Within r2SCAN, tetragonal intermetallic Ba2Pd4InGa3 (P-4m2, No. 115) is found to have a ħω_p of 4.60 eV, a √⟨v_F²⟩ of 5.82 ×10⁵ m/s, a product of electrical resistivity ρ and carrier mean free path λ of 14.3 ×10⁻¹⁶ Ω m², a smallest principal plasma frequency of 3.36 eV, an ωp,max of 5.11 eV and a resistivity–mean free path product along the best axis of 11.2 ×10⁻¹⁶ Ω m².
Within r2SCAN, orthorhombic intermetallic Pt3Cu5 (Cmmm, No. 65) is found to have a ħω_p of 5.98 eV, a √⟨v_F²⟩ of 6.37 ×10⁵ m/s, a product of electrical resistivity ρ and carrier mean free path λ of 9.43 ×10⁻¹⁶ Ω m², a smallest principal plasma frequency of 5.66 eV, an ωp,max of 6.50 eV and a resistivity–mean free path product along the best axis of 8.15 ×10⁻¹⁶ Ω m².
Within r2SCAN, orthorhombic calcium manganese aluminum selenide (Ca2MnAlSe5) (Cmc21, No. 36) is found to have a ħω_p of 1.47 eV, a √⟨v_F²⟩ of 3.23 ×10⁵ m/s, a product of electrical resistivity ρ and carrier mean free path λ of 78.1 ×10⁻¹⁶ Ω m², a smallest principal plasma frequency of 1.43 eV, an ωp,max of 1.50 eV and a resistivity–mean free path product along the best axis of 61.9 ×10⁻¹⁶ Ω m².
orthorhombic intermetallic V2Rh3Pd (Cmmm, No. 65) was studied in r2SCAN, where its ħω_p equals 4.38 eV, its √⟨v_F²⟩ equals 3.87 ×10⁵ m/s, its product of electrical resistivity ρ and carrier mean free path λ equals 10.9 ×10⁻¹⁶ Ω m², its smallest principal plasma frequency equals 3.81 eV, its ωp,max equals 4.99 eV and its resistivity–mean free path product along the best axis equals 8.99 ×10⁻¹⁶ Ω m².
orthorhombic lithium lanthanum germanide (LiLaGe2) (Pnma, No. 62) was studied in r2SCAN, where its ħω_p equals 2.01 eV, its √⟨v_F²⟩ equals 3.72 ×10⁵ m/s, its product of electrical resistivity ρ and carrier mean free path λ equals 48.0 ×10⁻¹⁶ Ω m², its smallest principal plasma frequency equals 1.54 eV, its ωp,max equals 2.63 eV and its resistivity–mean free path product along the best axis equals 31.3 ×10⁻¹⁶ Ω m².
Ag5Se2F2 (C2/m) was studied in r2SCAN, where its ħω_p equals 2.29 eV, its √⟨v_F²⟩ equals 5.23 ×10⁵ m/s, its product of electrical resistivity ρ and carrier mean free path λ equals 50.8 ×10⁻¹⁶ Ω m², its smallest principal plasma frequency equals 0.89 eV, its ωp,max equals 3.44 eV and its resistivity–mean free path product along the best axis equals 23.1 ×10⁻¹⁶ Ω m².
monoclinic intermetallic MgAg2Au8 (C2/m, No. 12) was studied in r2SCAN, where its ħω_p equals 6.94 eV, its √⟨v_F²⟩ equals 11.4 ×10⁵ m/s, its product of electrical resistivity ρ and carrier mean free path λ equals 12.1 ×10⁻¹⁶ Ω m², its smallest principal plasma frequency equals 6.61 eV, its ωp,max equals 7.12 eV and its resistivity–mean free path product along the best axis equals 11.6 ×10⁻¹⁶ Ω m².
orthorhombic intermetallic Y2Sn (Pnma, No. 62) was studied in r2SCAN, where its ħω_p equals 1.77 eV, its √⟨v_F²⟩ equals 2.72 ×10⁵ m/s, its product of electrical resistivity ρ and carrier mean free path λ equals 45.8 ×10⁻¹⁶ Ω m², its smallest principal plasma frequency equals 1.08 eV, its ωp,max equals 2.09 eV and its resistivity–mean free path product along the best axis equals 33.3 ×10⁻¹⁶ Ω m².
monoclinic lithium protactinium plutonium selenide (Li3PaPu2Se6) (C2/m, No. 12) was studied in r2SCAN, where its ħω_p equals 0.53 eV, its √⟨v_F²⟩ equals 0.58 ×10⁵ m/s, its product of electrical resistivity ρ and carrier mean free path λ equals 113 ×10⁻¹⁶ Ω m², its smallest principal plasma frequency equals 0.33 eV, its ωp,max equals 0.65 eV and its resistivity–mean free path product along the best axis equals 76.6 ×10⁻¹⁶ Ω m².
monoclinic intermetallic BaCa4Au2 (P21/m, No. 11) was studied in r2SCAN, where its ħω_p equals 2.37 eV, its √⟨v_F²⟩ equals 2.89 ×10⁵ m/s, its product of electrical resistivity ρ and carrier mean free path λ equals 27.7 ×10⁻¹⁶ Ω m², its smallest principal plasma frequency equals 2.19 eV, its ωp,max equals 2.54 eV and its resistivity–mean free path product along the best axis equals 25.6 ×10⁻¹⁶ Ω m².
tetragonal calcium ruthenium rhodium phosphide (CaRuRhP2) (I-4m2, No. 119) was studied in r2SCAN, where its ħω_p equals 3.86 eV, its √⟨v_F²⟩ equals 5.04 ×10⁵ m/s, its product of electrical resistivity ρ and carrier mean free path λ equals 17.9 ×10⁻¹⁶ Ω m², its smallest principal plasma frequency equals 3.61 eV, its ωp,max equals 4.32 eV and its resistivity–mean free path product along the best axis equals 15.6 ×10⁻¹⁶ Ω m².
monoclinic yttrium platinum antimonide (YPt8Sb2) (C2/m, No. 12) was studied in r2SCAN, where its ħω_p equals 3.28 eV, its √⟨v_F²⟩ equals 3.86 ×10⁵ m/s, its product of electrical resistivity ρ and carrier mean free path λ equals 20.8 ×10⁻¹⁶ Ω m², its smallest principal plasma frequency equals 2.41 eV, its ωp,max equals 3.80 eV and its resistivity–mean free path product along the best axis equals 15.7 ×10⁻¹⁶ Ω m².
Within r2SCAN, rhombohedral intermetallic Co3Sn2 (R-3m, No. 166) is found to have a ħω_p of 3.91 eV, a √⟨v_F²⟩ of 4.54 ×10⁵ m/s, a product of electrical resistivity ρ and carrier mean free path λ of 18.4 ×10⁻¹⁶ Ω m², a smallest principal plasma frequency of 3.65 eV, an ωp,max of 4.04 eV and a resistivity–mean free path product along the best axis of 18.4 ×10⁻¹⁶ Ω m².
tetragonal intermetallic Co4InSn6 (I-42m, No. 121) was studied in r2SCAN, where its ħω_p equals 3.13 eV, its √⟨v_F²⟩ equals 3.93 ×10⁵ m/s, its product of electrical resistivity ρ and carrier mean free path λ equals 21.2 ×10⁻¹⁶ Ω m², its smallest principal plasma frequency equals 3.07 eV, its ωp,max equals 3.15 eV and its resistivity–mean free path product along the best axis equals 20.8 ×10⁻¹⁶ Ω m².
Within r2SCAN+rVV10, orthorhombic ordered RuBr0.5Cl2.5 (Pmmn, No. 59) is found to have a ħω_p of 2.18 eV, a √⟨v_F²⟩ of 2.77 ×10⁵ m/s, a product of electrical resistivity ρ and carrier mean free path λ of 34.3 ×10⁻¹⁶ Ω m², a smallest principal plasma frequency of 0.79 eV, an ωp,max of 3.59 eV and a resistivity–mean free path product along the best axis of 14.3 ×10⁻¹⁶ Ω m².
Within r2SCAN, hexagonal intermetallic AcNi3Cu2 (P6/mmm, No. 191) is found to have a ħω_p of 3.54 eV, a √⟨v_F²⟩ of 3.60 ×10⁵ m/s, a product of electrical resistivity ρ and carrier mean free path λ of 15.0 ×10⁻¹⁶ Ω m², a smallest principal plasma frequency of 3.19 eV, an ωp,max of 4.14 eV and a resistivity–mean free path product along the best axis of 12.2 ×10⁻¹⁶ Ω m².